{"compound": "HgGa4P4Se", "space_group": "R3m", "system": "temperature: 300", "method": "DFT-HSE06", "phonon thermal conductivity in the direction of highest conductivity at 300 K from HSE06 Boltzmann transport calculations [W m⁻¹ K⁻¹]": 7.73, "average isotopically pure lattice thermal conductivity at 300 K (BTE, HSE06) [W m⁻¹ K⁻¹]": 5.84, "four-phonon scattering rate normalized to the total rate for heat-carrying phonons at 300 K (BTE at the HSE06 level) [%]": 15.2, "phonon mean free path at 50% cumulative lattice thermal conductivity at 300 K (BTE, HSE06) [nm]": 30.2, "phonon thermal conductivity along a at 300 K from the BTE with HSE06 force constants [W m⁻¹ K⁻¹]": 7.73, "lattice contribution to the thermal conductivity along b at 300 K (Boltzmann transport, HSE06 hybrid functional) [W m⁻¹ K⁻¹]": 7.73}
{"compound": "Ge1 S4 Si1", "space_group": "No. 82", "method": "DFT-HSE06", "phonon thermal conductivity in the direction of highest conductivity at 300 K from HSE06 Boltzmann transport calculations [W m⁻¹ K⁻¹]": 11.55}
{"compound": "S1 Sc1 Te1", "space_group": "No. 63", "system": "temperature: 300", "method": "DFT-HSE06", "remark": "without scattering by electrons; metallic, and in good metals electrons carry most of the heat; the lattice part leaves out scattering by electrons, so may be too high", "phonon thermal conductivity in the direction of highest conductivity at 300 K from HSE06 Boltzmann transport calculations [W m⁻¹ K⁻¹]": 7.91, "average isotopically pure lattice thermal conductivity at 300 K (BTE, HSE06) [W m⁻¹ K⁻¹]": 5.85, "phonon thermal conductivity along a at 300 K from the BTE with HSE06 force constants [W m⁻¹ K⁻¹]": 7.03, "lattice contribution to the thermal conductivity along b at 300 K (Boltzmann transport, HSE06 hybrid functional) [W m⁻¹ K⁻¹]": 2.32, "c-axis lattice thermal conductivity at 300 K from the Boltzmann transport equation with HSE06 [W m⁻¹ K⁻¹]": 7.91}
{"compound": "Ga4 O7 Sn1", "space_group": "No. 31", "method": "DFT-HSE06", "phonon thermal conductivity in the direction of highest conductivity at 300 K from HSE06 Boltzmann transport calculations [W m⁻¹ K⁻¹]": 4.43}
{"compound": "Ba1 O4 Ru1", "space_group": "No. 88", "system": "temperature: 300", "method": "DFT-HSE06", "remark": "without scattering by spins", "phonon thermal conductivity in the direction of highest conductivity at 300 K from HSE06 Boltzmann transport calculations [W m⁻¹ K⁻¹]": 1.63, "average isotopically pure lattice thermal conductivity at 300 K (BTE, HSE06) [W m⁻¹ K⁻¹]": 1.53, "phonon thermal conductivity along a at 300 K from the BTE with HSE06 force constants [W m⁻¹ K⁻¹]": 1.63, "lattice contribution to the thermal conductivity along b at 300 K (Boltzmann transport, HSE06 hybrid functional) [W m⁻¹ K⁻¹]": 1.63, "c-axis lattice thermal conductivity at 300 K from the Boltzmann transport equation with HSE06 [W m⁻¹ K⁻¹]": 1.32}